formula & symmetry & system & theory & remark & result \\
\hline
Ni$_{2}$SiAs & Pbca, #61 & - & r2SCAN & - & C11 239 GPa; C12 130 GPa; C13 105 GPa; C22 208 GPa; C23 132 GPa; C33 232 GPa \\
Hf2Ni2Ir4B & I4/mmm & - & r2SCAN & - & Hf quadrupolar asymmetry parameter η$_{Q}$ 0.00; electric field gradient V$_{zz}$ at Ni 1.94 ×10²¹ V/m²; Ni quadrupolar asymmetry parameter η$_{Q}$ 0.00 \\
La$_{3}$P$_{2}$O & Immm, #71 & - & r2SCAN & - & lowest ω$_{opt}$(Γ) (< 0 if imaginary) -89.85 cm^-1 \\
SrGaTaO5 & C2/c & - & r2SCAN & - & C11 167 GPa; C12 74.6 GPa; C13 73.5 GPa; C22 259 GPa; C23 89.9 GPa; C33 243 GPa \\
Ti$_{3}$Pd$_{2}$Al$_{2}$ & R-3m, #166 & - & r2SCAN & - & optical dielectric constant (real part, 633 nm) 1.9; dielectric loss factor ε″ at 633 nm wavelength 20 \\
Ti7Fe4Co2 & C2/m & at 6 GPa & r2SCAN & doubtful & mean density of states in a window of roughly ±0.4 eV centred on E$_{F}$ 0.901 states/eV per atom; spin polarisation near the Fermi level -0.56 %; highest spin magnetic moment among all atomic sites 2.194 μ_B \\
Mg5Te4S & I-4m2 & holes & HSE06 with spin–orbit coupling & - & Seebeck coefficient α for a doping density of 1e+18/cm³ at 600 K 616 uV/K; Seebeck coefficient α for a doping density of 1e+19/cm³ at 600 K 420 uV/K; Seebeck coefficient α for a doping density of 1e+20/cm³ at 600 K 240 uV/K; Seebeck coefficient α for a doping density of 1e+21/cm³ at 600 K 102 uV/K \\
Y$_{3}$Pt$_{2}$Ag & Cmmm, #65 & - & r2SCAN & - & closest Y–Pt contact distance 2.99 Å; closest Y–Ag contact distance 3.06 Å \\